First-principles data

formula & symmetry & case & method & remark & result \\
\hline
parakeldyshite (Na2ZrSi2O7) & P-1 & - & DFT (r2SCAN) & - & bulk modulus B$_0$ 59 GPa \\
FrNa$_2$Cu$_3$P$_2$ & #166 & - & DFT (r2SCAN) & - & electron band mass 0.22 m0 \\
CuGePSe(0001) & #160 & top layer P, then Ge and, on the other side, top layer Cu, then Se & DFT (r2SCAN) & - & surface energy averaged over both terminations 0.59 J m⁻²; isotropic part of the mean tensile surface stress -0.9 N/m \\
La3Ni4Al2 & C2/m & - & DFT (r2SCAN) & - & L* (CIELAB colour) 79; CIELAB red-green coordinate a* 1; b* coordinate in CIELAB colour space 1; C* value in CIELAB color space 2 \\
VNi$_2$Pd & #139 & - & DFT (r2SCAN) & - & V 3d PDOS at E$_F$ (states/eV/V atom) 1.26; Ni 3d PDOS at E$_F$ (states/eV/Ni atom) 0.46; Pd 4d PDOS at E$_F$ (states/eV/Pd atom) 0.25 \\
GdCoB$_4$ & #55 & - & DFT (r2SCAN) & metallic, and in good metals electrons carry most of the heat & bulk modulus divided by modulus of rigidity 1.13; v$_l$ 7.62 km s⁻¹; shear-wave speed c$_s$ 4.85 km s⁻¹; mean sound speed 5.34 km s⁻¹; Debye temperature 746 K; minimum lattice thermal conductivity 2.1 W/m·K \\
Ba7Ti2Ta4O21 & R-3m & at 300 K & DFT (r2SCAN) & - & frequency below which phonons contribute 50% of κ$_L$ 54 1/cm; frequency below which phonons contribute 90% of κ$_L$ 271 1/cm \\
glassy Ge$_{12}$Sb$_{19}$Se$_{69}$ (at.%) & - & - & r²SCAN+rVV10 & a learned potential made the glass; this method failed its lab check; its conductivities tend to be low & κ$_{AF}$ at 100 K 0.133 W/m·K; κ$_{AF}$ at 150 K 0.140 W/m·K; κ$_{AF}$ at 200 K 0.143 W/m·K; κ$_{AF}$ at 250 K 0.145 W/m·K; κ$_{AF}$ at 400 K 0.146 W/m·K; κ$_{AF}$ at 500 K 0.147 W/m·K \\